Simulation summary

With r2SCAN meta-GGA, we obtain for Zr3Mn3Ge2Si (space group P-62m) an interband ε2 (3 eV) of 13 and an interband ε2 (5 eV) of 10.
Calculations on FeCoAl2 (space group P4/mmm, no. 123) with r2SCAN meta-GGA yield an interband ε2 (0.5 eV) of 16, an interband ε2 (1 eV) of 22, an interband ε2 (1.25 eV) of 20, an interband ε2 (1.5 eV) of 21 and an interband ε2 (2 eV) of 17.
Calculations on BaRhPdSb2 (space group P4/nmm, no. 129) with r2SCAN meta-GGA yield an interband ε2 (3 eV) of 7.0 and an interband ε2 (5 eV) of 8.0.
Calculations on Y3Ag5 (space group P-62m, no. 189) with r2SCAN meta-GGA yield an interband ε2 (0.5 eV) of 121, an interband ε2 (0.75 eV) of 64, an interband ε2 (1 eV) of 34, an interband ε2 (1.25 eV) of 19, an interband ε2 (1.5 eV) of 12 and an interband ε2 (2 eV) of 13.
With r2SCAN meta-GGA, we obtain for Ca3Pd2Ga9 (space group Immm, no. 71) an interband ε2 (3 eV) of 15 and an interband ε2 (5 eV) of 6.7.
With r2SCAN meta-GGA, we obtain for Ba2Pd3Zn5 (space group Ibam) an interband ε2 (3 eV) of 7.2 and an interband ε2 (5 eV) of 3.5.
Calculations on Ba2Au4Sn3Sb (space group P-4m2, no. 115) with r2SCAN meta-GGA yield an interband ε2 (3 eV) of 11 and an interband ε2 (5 eV) of 6.5.
With r2SCAN meta-GGA, we obtain for V6CrGe (space group Amm2, no. 38) an interband ε2 (0.5 eV) of 68, an interband ε2 (0.75 eV) of 59, an interband ε2 (1 eV) of 57, an interband ε2 (1.25 eV) of 46, an interband ε2 (1.5 eV) of 36 and an interband ε2 (2 eV) of 26.
Calculations on τ-boride Tm2Ni21B6 with r2SCAN meta-GGA yield an interband ε2 (3 eV) of 12 and an interband ε2 (5 eV) of 6.5.
Calculations on ScNbAl4 (space group F-43m, no. 216) with r2SCAN meta-GGA yield an interband ε2 (0.5 eV) of 31, an interband ε2 (0.75 eV) of 34, an interband ε2 (1 eV) of 32, an interband ε2 (1.25 eV) of 34, an interband ε2 (1.5 eV) of 33 and an interband ε2 (2 eV) of 32.
With r2SCAN meta-GGA, we obtain for VMoNi2 (space group P4/mmm, no. 123) an interband ε2 (3 eV) of 24 and an interband ε2 (5 eV) of 11.
With r2SCAN meta-GGA, we obtain for SrPdZn (space group P6_3/mmc, no. 194) an interband ε2 (3 eV) of 6.9 and an interband ε2 (5 eV) of 2.4.
Calculations on TlAgO2 (space group R-3m, no. 166) with r2SCAN meta-GGA yield an interband ε2 (3 eV) of 2.2 and an interband ε2 (5 eV) of 7.8.
Calculations on LaRh2Bi (space group Pnma, no. 62) with r2SCAN meta-GGA yield an interband ε2 (0.5 eV) of 87, an interband ε2 (0.75 eV) of 56, an interband ε2 (1 eV) of 41, an interband ε2 (1.25 eV) of 33, an interband ε2 (1.5 eV) of 25 and an interband ε2 (2 eV) of 14.
Calculations on Ca3Te2 (space group R-3m, no. 166) with r2SCAN+rVV10 yield an interband ε2 (3 eV) of 1.4 and an interband ε2 (5 eV) of 5.8.
With r2SCAN meta-GGA, we obtain for Ni6Ge2B (space group P-62m, no. 189) an interband ε2 (0.5 eV) of 42, an interband ε2 (0.75 eV) of 23, an interband ε2 (1 eV) of 25, an interband ε2 (1.25 eV) of 23, an interband ε2 (1.5 eV) of 23 and an interband ε2 (2 eV) of 23.
Calculations on ScNbC2 (space group P6_3/mmc, no. 194) with r2SCAN meta-GGA yield an interband ε2 (0.5 eV) of 29, an interband ε2 (0.75 eV) of 29, an interband ε2 (1 eV) of 29, an interband ε2 (1.25 eV) of 30, an interband ε2 (1.5 eV) of 25 and an interband ε2 (2 eV) of 14.
With r2SCAN meta-GGA, we obtain for BaAu2Zn2 (space group P4/nmm, no. 129) an interband ε2 (0.5 eV) of 61, an interband ε2 (0.75 eV) of 45, an interband ε2 (1 eV) of 32, an interband ε2 (1.25 eV) of 24, an interband ε2 (1.5 eV) of 24 and an interband ε2 (2 eV) of 14.
With r2SCAN meta-GGA, we obtain for Cu2GaSe3 (space group Imm2, no. 44) an interband ε2 (0.5 eV) of 24, an interband ε2 (0.75 eV) of 12, an interband ε2 (1 eV) of 5.3, an interband ε2 (1.25 eV) of 1.7, an interband ε2 (1.5 eV) of 0.92 and an interband ε2 (2 eV) of 0.56.
With r2SCAN meta-GGA, we obtain for SrP2 (space group P2_1/m, no. 11) an interband ε2 (3 eV) of 5.3 and an interband ε2 (5 eV) of 9.5.
With r2SCAN meta-GGA, we obtain for Sc2IrGe (space group P2_1/m, no. 11) an interband ε2 (0.5 eV) of 37, an interband ε2 (0.75 eV) of 26, an interband ε2 (1 eV) of 24, an interband ε2 (1.25 eV) of 20, an interband ε2 (1.5 eV) of 21 and an interband ε2 (2 eV) of 18.
Calculations on Y5SnSe4 (space group I4/m, no. 87) with r2SCAN+rVV10 yield an interband ε2 (3 eV) of 6.9 and an interband ε2 (5 eV) of 6.7.
With r2SCAN meta-GGA, we obtain for EuRh6Si4 (space group P-6m2) an interband ε2 (3 eV) of 14 and an interband ε2 (5 eV) of 8.3.
Calculations on Mg2Ga (space group Pnma) with r2SCAN meta-GGA yield an interband ε2 (3 eV) of 11 and an interband ε2 (5 eV) of 1.9.
With r2SCAN meta-GGA, we obtain for CaZn2Ga2 (space group I4/mmm, no. 139) an interband ε2 (0.5 eV) of 21, an interband ε2 (0.75 eV) of 23, an interband ε2 (1 eV) of 16, an interband ε2 (1.25 eV) of 14, an interband ε2 (1.5 eV) of 20 and an interband ε2 (2 eV) of 15.
Calculations on Ni4Pd2Pt (space group Cmmm, no. 65) with r2SCAN meta-GGA yield an interband ε2 (3 eV) of 11 and an interband ε2 (5 eV) of 5.6.
Calculations on BaMgSn2 (space group Pnma, no. 62) with r2SCAN meta-GGA yield an interband ε2 (0.5 eV) of 20, an interband ε2 (0.75 eV) of 12, an interband ε2 (1 eV) of 18, an interband ε2 (1.25 eV) of 21, an interband ε2 (1.5 eV) of 17 and an interband ε2 (2 eV) of 22.
With r2SCAN meta-GGA, we obtain for CaY5Se6 (space group C2/m) an interband ε2 (0.5 eV) of 57, an interband ε2 (0.75 eV) of 11, an interband ε2 (1 eV) of 4.3, an interband ε2 (1.25 eV) of 2.5, an interband ε2 (1.5 eV) of 1.9 and an interband ε2 (2 eV) of 1.3.
Calculations on Ca2PtSi3 (space group Fmmm) with r2SCAN meta-GGA yield an interband ε2 (0.5 eV) of 44, an interband ε2 (0.75 eV) of 33, an interband ε2 (1 eV) of 13, an interband ε2 (1.25 eV) of 7.9, an interband ε2 (1.5 eV) of 8.1 and an interband ε2 (2 eV) of 11.
With r2SCAN meta-GGA, we obtain for Zr6Ru5Ir (space group Immm, no. 71) an interband ε2 (3 eV) of 19 and an interband ε2 (5 eV) of 14.
With r2SCAN meta-GGA, we obtain for Ta3Mo3B4 (space group Amm2, no. 38) an interband ε2 (3 eV) of 20 and an interband ε2 (5 eV) of 14.
With r2SCAN meta-GGA, we obtain for CrRh4Ir (space group Cmmm, no. 65) an interband ε2 (3 eV) of 21 and an interband ε2 (5 eV) of 5.0.